[r2SCAN+rVV10] In2SnI8 (space group C2/m): total magnetic moment = 0.00 μB per formula unit
[PBE] cubic perovskite BaRuO3 (space group #221) (remark: doubtful): total magnetic moment = 1.80 μB/formula unit
[r²SCAN] Mg6Ni7Al16 (space group Fm-3m): total magnetic moment per formula unit = 0.00 μB
[r²SCAN] MnFe2Co4Ni2 (space group #156) (remark: another spin order may be lower): magnetic moment = 16.59 μB per formula unit
[r²SCAN] CaY3Ag4 (space group #123): total spin moment per formula unit = 0.00 μB
[r2SCAN+rVV10] NaGaCl2 (space group #63): total spin moment = 0.00 μB/formula unit
[HSE06] walstromite (BaCa2Si3O9): M_tot per f.u. = 0.00 μB
[r²SCAN] ZnV4S8 (space group #216): magnetic moment = 6.00 μB/formula unit
[r²SCAN] C16 Zr2Ni (space group I4/mcm): total magnetic moment per formula unit = 0.00 μB
[r²SCAN] HfZrAs2 (space group #166): magnetic moment = 0.00 μB per formula unit
[r²SCAN] CaCu3V4O12 (space group #12) (remark: another spin order may be lower): net magnetic moment = 0.56 μB/formula unit
[r2SCAN+rVV10] Sr8Ni11Rh (space group #164) (remark: the magnetic order is undecided): total magnetic moment = 2.44 μB per formula unit
[r²SCAN] Y2MgO4 (space group Pbca): total spin moment = 0.00 μB per formula unit
[PBE] Nb6Fe16Si7 (space group #225): total spin moment = 0.00 μB per formula unit
[PBE] HoOCl (space group #129) (remark: 4f moments left out): magnetic moment per formula unit = 0.00 μB
[r²SCAN] NaLi3Fe4O8 (space group #2): magnetic moment = 0.00 μB/formula unit
[r²SCAN] UZr2TaC4 (space group #160): total spin moment per formula unit = 1.48 μB
[PBEsol] MnFe4Co4Ni (space group #99) (remark: another spin order may be lower): net magnetic moment = 14.40 μB/formula unit
[r²SCAN] VNiIr (space group #8): total spin moment = 0.00 μB/formula unit
[r2SCAN+U] Pb2CeFeO6 (space group R3): net magnetic moment = 0.00 μB per formula unit
[r²SCAN] Na2ZrAs2 (space group #164): M_tot per f.u. = 0.00 μB
[r²SCAN] Mg5Pd2Ga5 (space group #12): magnetic moment = 0.00 μB per formula unit
[r2SCAN+rVV10] Te2Se (space group #156): magnetic moment per formula unit = 0.00 μB
[PBEsol] Pd4Ni (space group I4/m): M_tot per f.u. = 2.26 μB